When Y6Rh5Ga in Immm, #71 is calculated with r²SCAN, the energy above the convex hull is 42 meV atom⁻¹, the energy of cohesion is 5.38 eV/atom, the DOS at the Fermi level is 0.49 per eV per atom, the γ_bare is 13.8 mJ/(mol K²) and the calculated density is 7.57 g/cc.